Calculated properties

Crystal & Symmetry & Method & Result \\
\hline
CsTlVCl6 & C2 & r2SCAN+U+rVV10 & site moments (V) 1.01 μB \\
SnTeSe4 & C2/m, No. 12 & mTASK & computed smallest direct gap 0.986 eV \\